First-principles data

Within DFT-r2SCAN, orthorhombic AgEuCaSi3 (#69) is found to have an energy liberated by reaction with solid Al of 0.10 eV per Al atom and a relative mass increase Δm/m0 for the first Al uptake step of 31.6 %.